Simulation summary

When 119Sn Mössbauer spectroscopy of Sr-Ga-Sn compound Sr₂GaSn (space group P2₁/m, No. 11) is calculated with r2SCAN, the δIS (Sn, rel. to CaSnO₃ or SnO₂) is 1.90 mm/s, the quadrupole splitting (QS) at the Sn site is -0.49 mm/s, the Sn-site Vzz is 5.75 ×10²¹ V/m² and the EFG asymmetry (Sn) is 0.35. When the Ru-Co-Ag compound RuCo₆Ag₃ (space group P3m1, No. 156) (+2.4% uniaxial strain along [1-100]) is calculated with HSE06 (remark: doubtful), the volume is 14.5 Å^3/atom.